First-principles data

DFT-HSE06 run on BePbZn2S4 (space group I-42m, No. 121) finished: unit-cell volume (Z = 2) = 336.3 Å³
DFT-PBEsol run on V2PdAsS4 (space group P312, No. 149) finished: unit cell volume (24 atoms) = 378.4 Å³, volume per atom = 15.77 Å³
DFT-r2SCAN run on Na3H2F (space group I4/mmm, No. 139) finished: volume of the unit cell (Z = 2) = 156.9 Å³
DFT-PBEsol run on Ti2Nb2VN5 (space group I4mm) finished: cell volume V (20 atoms) = 193.9 Å³
DFT-r2SCAN run on CsScF4 (space group Cmcm, No. 63) finished: volume of the unit cell (Z = 4) = 465.4 Å³
LDA+U run on PbCdBr2I2 (space group C2/m, No. 12) finished: unit cell volume (Z = 2) = 399.9 Å³, volume per atom = 33.33 Å³
HISS+SOC run on TiPt3Ag2 (space group Cmmm, No. 65) finished: volume of the unit cell = 188.0 Å³, number of atoms in the cell = 12
MACE-MPA-0 (machine-learned potential) run on Zn4TeO7 (space group F-43m, No. 216) finished: unit cell volume = 662.7 Å³, number of atoms in the cell = 48
PET-OMAD-S (machine-learned potential) run on Sn2S3Se (space group Ima2) finished: unit cell volume = 568.2 Å³, number of formula units Z = 4
DFT-PBE run on TaNbC2 (space group R-3m, No. 166) finished: volume of the conventional unit cell (hexagonal axes) = 135.0 Å³, number of formula units Z = 3, volume per atom = 11.25 Å³
PBE+D3(BJ) run on Hf2ZrSe6 (space group P-31m) finished: volume of the conventional unit cell = 218.2 Å³, number of formula units Z = 1
DFT-r2SCAN run on antifluorite magnesium silicide finished: conventional cell volume = 254.6 Å³, number of atoms in the cell = 12
DFT-HSE06 run on Ir6Zn3Al2Ga (space group Immm, No. 71) finished: conventional cell volume = 323.3 Å³, number of formula units Z = 2
optB86b-vdW run on AlTeI (space group P2_1/c, No. 14) finished: unit cell volume (Z = 4) = 426.4 Å³, volume per atom = 35.53 Å³
vdW-DF2 run on Cr2Ga2Se5S (space group Cm, No. 8) finished: cell volume (20 atoms) = 490.1 Å³
TM run on Sr2ZnCuAs2 (space group P-6m2, No. 187) finished: unit cell volume (6 atoms) = 135.6 Å³
SevenNet-0+D3(BJ) (machine-learned potential) run on BiAlO3 (space group R3m, No. 160) finished: unit cell volume (hexagonal axes, 15 atoms) = 166.4 Å³
SevenNet-l3i5 (machine-learned potential) run on NbRu (space group R-3m, No. 166) finished: conventional cell volume (hexagonal axes, 6 atoms) = 97.75 Å³
DFT-r2SCAN run on Ag2HfGeO5 (space group Pnma, No. 62) finished: unit cell volume = 476.3 Å³, number of atoms in the cell = 36
DFT-PBE run on NbWSi4 (space group Cmmm, No. 65) finished: volume of the conventional unit cell (12 atoms) = 170.9 Å³
PET-OMat-S+D3(BJ) (machine-learned potential) run on MgB2Se4 (space group I4/m, No. 87) finished: unit cell volume (Z = 2) = 272.4 Å³, volume per atom = 19.46 Å³
r²SCAN+U run on α-manganese molybdate finished: volume of the unit cell = 690.2 Å³, number of formula units Z = 8
DFT-PBE run on PdPtSi (space group P-62m, No. 189) finished: volume of the conventional unit cell (Z = 3) = 132.8 Å³
optB86b-vdW run on strontium digermanide (SrGe2) (space group P-3m1, No. 164) finished: unit cell volume = 75.63 Å³, number of formula units Z = 1